Calculated properties

Task: estimate the DFT-r2SCAN result for AgCuGa2Te2S2 in C2.
Answer: volume of the unit cell 384.4 Å³ and number of atoms in the cell 16